{"formula": "Sc6CSe5", "sg": "C2/m", "xc": "r2SCAN meta-GGA", "bulk modulus [GPa]": 88}
{"formula": "Hf4MoIr3", "sg": "I4/mmm", "xc": "r2SCAN meta-GGA", "bulk modulus [GPa]": 212}
{"formula": "vanadium(V) oxide", "sg": "P4/n", "xc": "r2SCAN+U", "bulk modulus [GPa]": 31, "measured": "V2O5 (Pmmn): bulk modulus 50 GPa"}
{"formula": "Pd6CuSn", "sg": "P4/mmm", "xc": "r2SCAN meta-GGA", "bulk modulus [GPa]": 172}
{"formula": "InGa6P5As2", "sg": "R3m", "xc": "GFN1-xTB (tight binding)", "bulk modulus [GPa]": 66}
{"formula": "hexagonal GST-147", "sg": "P-3m1", "xc": "r2SCAN meta-GGA", "bulk modulus [GPa]": 24}
{"formula": "Co2MoN3", "sg": "Imm2", "xc": "r2SCAN meta-GGA", "bulk modulus [GPa]": 147}
{"formula": "Sb3O4Br", "sg": "P4/mmm", "xc": "GGA-PBEsol", "bulk modulus [GPa]": 76}